At the SevenNet-l3i5 (machine-learned potential) level, Cu2SiS3 [Fdd2] shows a unit cell volume of 1704 Å³ and a number of formula units Z of 16. At the DFT (r2SCAN) level, Sr5Mg4In4 [I4/m] shows a cell volume V (Z = 2) of 839.0 Å³. At the DFT (r2SCAN) level, HfTa2Si2 [P4/mbm] shows a volume of the unit cell of 162.2 Å³, a number of atoms in the cell of 10 and a volume per atom of 16.22 Å³. At the DFT (r2SCAN) level, Nd3Cu3Sb4 [I-43d] shows a unit cell volume of 926.4 Å³ and a number of formula units Z of 4. At the DFT (r2SCAN) level, Be2VN3 [P-3m1] shows a unit cell volume (Z = 1) of 48.18 Å³. At the r²SCAN+rVV10 level, NaScTe2 [P63/mmc] shows a unit cell volume of 231.4 Å³ and a number of formula units Z of 2. At the EAM (force field) level, PtCu4Al2 [R3m] shows a unit cell volume (hexagonal axes) of 282.3 Å³ and a number of formula units Z of 3. According to SCAN+rVV10, tetragonal zircon bismuth vanadate [I41/amd] has a cell volume V (24 atoms) of 341.4 Å³. At the DFT (r2SCAN) level, CrRu4Ga2Al [I4/mmm] shows a unit cell volume (Z = 2) of 213.6 Å³ and a volume per atom of 13.35 Å³. According to DFT (r2SCAN), AlTa7N8 [Fm-3m] has a unit cell volume (Z = 4) of 663.7 Å³ and a volume per atom of 10.37 Å³. At the hybrid DFT (HSE06) level, Ca2RuZn3 [R-3m] shows a volume of the unit cell (hexagonal axes) of 343.5 Å³, a number of atoms in the cell of 18 and a volume per atom of 19.08 Å³. According to DFT (PBEsol), CuCrO2 [C2/m] has a volume of the conventional unit cell of 83.97 Å³ and a number of atoms in the cell of 8. At the DFT (PBEsol) level, Sr5Sb2OTe [P4/mmm] shows a unit cell volume of 283.5 Å³ and a number of formula units Z of 1. According to GFN1-xTB (tight binding), 2H-WSSe has a unit-cell volume of 106.6 Å³ and a number of formula units Z of 2. According to HSEsol, Cs10BiAsS8Cl4 [Imm2] has a volume of the unit cell of 1910 Å³, a number of atoms in the cell of 48 and a volume per atom of 39.80 Å³. According to rMS-RPBEl, Ti7FeN2 [Fm-3m] (remark: not the ground state) has a conventional cell volume (40 atoms) of 565.3 Å³ and a volume per atom of 14.13 Å³. According to hybrid DFT (HSE06), Nb2Ni [P63/mmc] has a cell volume V of 92.43 Å³ and a number of formula units Z of 2. At the SevenNet-0 (machine-learned potential) level, Al3CuNi2 [Imma] shows a unit-cell volume (Z = 4) of 348.4 Å³. At the vdW-DF3-opt1 level, LaRu2Si2N [I4/mmm] shows a volume of the unit cell (Z = 2) of 191.6 Å³. At the DFT (PBE) level, MgAg2Sn [Pmmn] shows a unit-cell volume (8 atoms) of 159.8 Å³ and a volume per atom of 19.97 Å³. At the r²SCAN+D4 level, PtAlGeIrTe2 [P21/c] shows a conventional cell volume of 489.4 Å³ and a number of formula units Z of 4. According to DFT (r2SCAN), Cd2Si2AsP3 [C2] has a unit cell volume of 350.0 Å³, a number of formula units Z of 2 and a volume per atom of 21.88 Å³. According to r²SCAN-L, Ni3In [P63/mmc] has a cell volume (Z = 2) of 103.4 Å³ and a volume per atom of 12.92 Å³. At the DFT (PBEsol) level, SrN3F [P21/m] shows a volume of the unit cell of 143.5 Å³, a number of atoms in the cell of 10 and a volume per atom of 14.35 Å³.